{"compound": "La2Br5", "space_group": "P21/m", "system": "at 300 K", "method": "r2SCAN+rVV10", "κ-weighted median phonon group velocity for transport along the least conductive direction [km/s]": 1.0, "median lifetime of phonons carrying heat along the worst-conducting direction [ps]": 14}
{"compound": "Ir8PdZnB6", "space_group": "Pmmm", "method": "r²SCAN", "g(EF) [per eV per atom]": 0.38}
{"compound": "La3CSb", "space_group": "Pm-3m", "method": "r2SCAN+rVV10", "EFG Vzz (La) [×10²¹ V/m²]": -40.0, "lanthanum electric field gradient (EFG) asymmetry parameter": 0.00, "unsigned quadrupole coupling constant (QCC) of La [MHz]": 199, "highest NQR transition frequency for La [MHz]": 42.6, "EFG Vzz (C) [×10²¹ V/m²]": 0.00, "EFG Vzz (Sb) [×10²¹ V/m²]": 0.00}
{"compound": "AgCuZnPbSe4", "space_group": "I-4", "method": "r²SCAN", "lowest zone-center optical phonon frequency (negative if imaginary) [cm-1]": 41.25}
{"compound": "Mn2Ni2IrPtAl2", "space_group": "P-4m2", "method": "r2SCAN + spin-orbit coupling", "magneto-crystalline anisotropy energy density K_MCA [MJ/m³]": -0.43, "magnetocrystalline energy [meV per magnetic atom]": -0.072, "spin-only magnetisation [T]": 1.07}
{"compound": "γ-GaSe", "space_group": "R3m", "system": "holes", "method": "HSE06 + spin-orbit coupling", "Seebeck coefficient at 600 K and a carrier concentration of 1e+18 cm⁻³ [uV/K]": 521, "Seebeck coefficient at 600 K and a carrier concentration of 1e+19 cm⁻³ [uV/K]": 325, "Seebeck coefficient at 600 K and a carrier concentration of 1e+20 cm⁻³ [uV/K]": 146, "Seebeck coefficient at 600 K and a carrier concentration of 1e+21 cm⁻³ [uV/K]": 39}
{"compound": "NiTa4Te4", "space_group": "Pbam", "method": "r2SCAN+rVV10", "saturation magnetic polarisation Js [T]": 0.021, "spin polarization P at the Fermi energy [%]": -1}
{"compound": "12H-Na2Ba6Mn2Ru2O17", "method": "r2SCAN+U", "magnetic moment [μB/atom]": 0.00}
{"compound": "Co2RuSb4", "space_group": "C2/m", "method": "r2SCAN+rVV10", "ρ_calc [g/cm^3]": 9.15, "energy above the convex hull of competing phases [meV atom⁻¹]": 144, "cohesive energy Ec [eV atom⁻¹]": 4.02, "density of states at the Fermi level [per eV per atom]": 0.34}
{"compound": "Ti5GaAs2", "space_group": "I4/mcm", "method": "r²SCAN", "worst-axis resistivity scaling figure of merit ρ0 × λ [×10⁻¹⁶ Ω m²]": 56.3}
{"compound": "tricopper arsenide", "space_group": "Pmmn", "method": "r²SCAN", "Young modulus [GPa]": 89}
{"compound": "FrMnP", "space_group": "P4/nmm", "method": "r2SCAN+rVV10", "Mn–P nearest-neighbor distance [Å]": 2.48, "Fr–P nearest-neighbor distance [Å]": 3.53}